DFT results

Q: What does r2SCAN give for BaB₄O₆F₂ in Cc?
A: The ΔE_hull is 27 meV/atom, the energy of cohesion is 6.44 eV per atom and the density is 2.71 g cm⁻³.

Q: What does r²SCAN+rVV10 give for the rubidium indium iodide RbInI₄ in R3c?
A: The ΔE_hull is 0.0 meV/atom, the energy of cohesion is 2.57 eV per atom, the density is 4.31 g cm⁻³ and the spin-orbit-corrected formation energy per atom is -1.006 eV per atom.

Task: estimate the r2SCAN result for the strontium indium aluminum fluoride SrInAlF₆ in P312.
Answer: ΔE_hull 128 meV/atom, energy of cohesion 4.89 eV per atom and density 3.58 g cm⁻³

Task: estimate the r²SCAN+rVV10 result for BiN2F3 in P21/m.
Answer: ΔE_hull 102 meV/atom, energy of cohesion 4.16 eV per atom, density 4.65 g cm⁻³ and spin-orbit-corrected formation energy per atom -1.604 eV per atom

Q: What does r²SCAN+rVV10 give for NH₄ZnBr₃ in P1?
A: The ΔE_hull is 12 meV/atom, the energy of cohesion is 2.98 eV per atom and the density is 3.08 g cm⁻³.

Q: What does r²SCAN+rVV10 give for the sodium gold iodide NaAuI₂ in R-3m?
A: The ΔE_hull is 126 meV/atom, the energy of cohesion is 2.59 eV per atom, the density is 5.02 g cm⁻³ and the spin-orbit-corrected formation energy per atom is -0.597 eV per atom.

Q: What does r²SCAN+U give for the barium indium neptunium bromide BaInNpBr₆ in P-31c?
A: The ΔE_hull is 71 meV/atom and the density is 4.32 g cm⁻³.

Task: estimate the r²SCAN+U result for the strontium manganese oxide Sr₃Mn₂O₇ in I4/mmm.
Answer: ΔE_hull 13 meV/atom and density 5.56 g cm⁻³

Q: What does r2SCAN give for Cs2Zn3PuF12 in R-3m?
A: The ΔE_hull is 35 meV/atom, the energy of cohesion is 4.13 eV per atom, the density is 5.21 g cm⁻³ and the spin-orbit-corrected formation energy per atom is -3.032 eV per atom.

Q: What does r²SCAN+rVV10 give for BaTeSe in C2?
A: The ΔE_hull is 101 meV/atom, the energy of cohesion is 3.97 eV per atom, the density is 5.17 g cm⁻³ and the spin-orbit-corrected formation energy per atom is -1.494 eV per atom.

Task: estimate the r²SCAN+rVV10 result for the cesium hafnium telluride Cs₄HfTe₄ in I-42m.
Answer: ΔE_hull 32 meV/atom, energy of cohesion 3.46 eV per atom, density 4.52 g cm⁻³ and spin-orbit-corrected formation energy per atom -1.252 eV per atom

Task: estimate the r2SCAN result for Li2CuH3 in C2/c.
Answer: ΔE_hull 14 meV/atom, energy of cohesion 2.64 eV per atom and density 2.55 g cm⁻³

Q: What does r2SCAN give for the europium manganese hydride Eu₂MnH₆ in Fm-3m?
A: The ΔE_hull is 0.0 meV/atom, the energy of cohesion is 2.93 eV per atom and the density is 6.24 g cm⁻³.

Task: estimate the r2SCAN result for InNb2F11 in Ibam.
Answer: ΔE_hull 40 meV/atom, energy of cohesion 4.90 eV per atom and density 3.34 g cm⁻³

Task: estimate the r2SCAN result for Sr2EuOsO6 in P21/c.
Answer: ΔE_hull 0.0 meV/atom, energy of cohesion 5.65 eV per atom, density 7.19 g cm⁻³ and spin-orbit-corrected formation energy per atom -2.564 eV per atom

Q: What does r²SCAN+U give for the sodium scandium plutonium oxide Na₂ScPuO₆ in R-3?
A: The ΔE_hull is 50 meV/atom and the density is 5.64 g cm⁻³.

Q: What does r2SCAN give for InAlF6 in P-31c?
A: The ΔE_hull is 10 meV/atom, the energy of cohesion is 4.74 eV per atom and the density is 4.42 g cm⁻³.

Q: What does r2SCAN give for the scandium gold carbide Sc₃AuC₂ in P6₃/mmc?
A: The ΔE_hull is 8 meV/atom, the energy of cohesion is 5.81 eV per atom, the density is 6.31 g cm⁻³ and the spin-orbit-corrected formation energy per atom is -0.673 eV per atom.

Q: What does r²SCAN+U give for the copper iron oxide CuFe₂O₄ in P4₁22?
A: The ΔE_hull is 32 meV/atom and the density is 5.37 g cm⁻³.
Experimentally, CuFe2O4 (spinel) has a density of 5.42 g/cm³ (293 K).

Q: What does r²SCAN+rVV10 give for CsAlP2TeS6 in C2?
A: The ΔE_hull is 53 meV/atom, the energy of cohesion is 3.65 eV per atom, the density is 2.96 g cm⁻³ and the spin-orbit-corrected formation energy per atom is -0.689 eV per atom.

Task: estimate the r²SCAN+rVV10 result for OsC4O4Cl2 in C2/c.
Answer: ΔE_hull 98 meV/atom, energy of cohesion 5.69 eV per atom, density 3.28 g cm⁻³ and spin-orbit-corrected formation energy per atom -0.827 eV per atom

Q: What does r2SCAN give for the yttrium silver bismuth selenide YAg₂BiSe₄ in P2/m?
A: The ΔE_hull is 25 meV/atom, the energy of cohesion is 3.63 eV per atom, the density is 7.02 g cm⁻³ and the spin-orbit-corrected formation energy per atom is -0.817 eV per atom.

Task: estimate the r²SCAN+U result for Fe₅O₂F₈ in P2₁/c.
Answer: ΔE_hull 47 meV/atom and density 4.37 g cm⁻³

Task: estimate the r²SCAN+rVV10 result for the magnesium beryllium telluride MgBe₂Te₃ in Cc.
Answer: ΔE_hull 45 meV/atom, energy of cohesion 3.46 eV per atom, density 4.57 g cm⁻³ and spin-orbit-corrected formation energy per atom -0.595 eV per atom

Q: What does r²SCAN+rVV10 give for the strontium aluminum arsenide Sr₃Al₂As₄ in Pnnm?
A: The ΔE_hull is 23 meV/atom, the energy of cohesion is 3.99 eV per atom and the density is 4.23 g cm⁻³.
Experimentally, Sr3Al2As4 (monoclinic, C2/c) has a density of 4.259 g/cm³ (200 K, from X-ray cell).

Q: What does r2SCAN give for CaAgBiS3 in P21/m?
A: The ΔE_hull is 97 meV/atom, the energy of cohesion is 3.62 eV per atom, the density is 5.34 g cm⁻³ and the spin-orbit-corrected formation energy per atom is -0.878 eV per atom.

Q: What does r²SCAN+rVV10 give for the rubidium lead zirconium selenide Rb₂PbZrSe₄ in P2/m?
A: The ΔE_hull is 15 meV/atom, the energy of cohesion is 4.04 eV per atom, the density is 5.42 g cm⁻³ and the spin-orbit-corrected formation energy per atom is -1.313 eV per atom.

Q: What does r²SCAN+rVV10 give for CdTl₂Br₃Cl in Immm?
A: The ΔE_hull is 56 meV/atom, the energy of cohesion is 2.72 eV per atom, the density is 5.84 g cm⁻³ and the spin-orbit-corrected formation energy per atom is -0.984 eV per atom.

Task: estimate the r2SCAN result for the sodium uranium oxide Na₄UO₅ in I4/m.
Answer: ΔE_hull 0.0 meV/atom, energy of cohesion 4.93 eV per atom, density 5.24 g cm⁻³ and spin-orbit-corrected formation energy per atom -2.552 eV per atom
Experimentally, it has a formation enthalpy of -2457 kJ/mol (298.15 K, solution calorimetry).

Q: What does r²SCAN+rVV10 give for C₃S₈ in P-1?
A: The ΔE_hull is 226 meV/atom, the energy of cohesion is 4.11 eV per atom and the density is 2.17 g cm⁻³.

Q: What does r²SCAN+rVV10 give for Rb₂Sb₂Te₃S in P1?
A: The ΔE_hull is 33 meV/atom, the energy of cohesion is 2.87 eV per atom, the density is 4.40 g cm⁻³ and the spin-orbit-corrected formation energy per atom is -0.634 eV per atom.

Task: estimate the r²SCAN+rVV10 result for In₂LiAsSe₂ in I-4m2.
Answer: ΔE_hull 8 meV/atom, energy of cohesion 3.36 eV per atom and density 4.90 g cm⁻³